Computed values

With HSE06, we obtain for beryllium phosphorus nitride (R-3) a volume of the conventional unit cell (hexagonal axes) of 1160 Å³, a number of atoms in the cell of 126 and a volume per atom of 9.210 Å³.
With PBEsol, we obtain for Th2Mo2C3 (C2/m) a volume of the conventional unit cell (Z = 2) of 219.0 Å³.
With HSE06, we obtain for SrOsF6 (R-3m) a volume of the conventional unit cell (hexagonal axes, 24 atoms) of 329.7 Å³ and a volume per atom of 13.74 Å³.
Calculations on dhcp La (P63/mmc) with LAK yield a volume of the conventional unit cell of 171.7 Å³ and a number of atoms in the cell of 4.
With PBE, we obtain for InGa2N3 (Cm) a volume of the conventional unit cell of 314.3 Å³, a number of formula units Z of 4 and a volume per atom of 13.09 Å³.
Calculations on rock-salt YBi (Fm-3m) with MACE-MPA-0 (machine-learned potential) yield a volume of the conventional unit cell of 256.0 Å³, a number of atoms in the cell of 8 and a volume per atom of 32.00 Å³.
Calculations on InGa2Se4 (Pm) with r2SCAN+D3(BJ) yield a volume of the conventional unit cell (14 atoms) of 326.7 Å³.
Calculations on Be4SeS3 (P-43m) with PET-OMat-S (machine-learned potential) yield a volume of the conventional unit cell of 121.5 Å³ and a number of formula units Z of 1.
Calculations on Tl2CaPbI6 (R3) with r2SCAN+rVV10 yield a volume of the conventional unit cell (hexagonal axes) of 1315 Å³, a number of atoms in the cell of 30 and a volume per atom of 43.84 Å³.
With r2SCAN, we obtain for Na2CdHfSe2Te2 (Fmm2) a volume of the conventional unit cell (32 atoms) of 1101 Å³.
Calculations on In4GaAs4Sb (R3m) with r2SCAN yield a volume of the conventional unit cell (hexagonal axes, 30 atoms) of 857.6 Å³.
Calculations on Pd4CuHg3 (P4/mmm) with r2SCAN yield a volume of the conventional unit cell of 131.1 Å³ and a number of atoms in the cell of 8.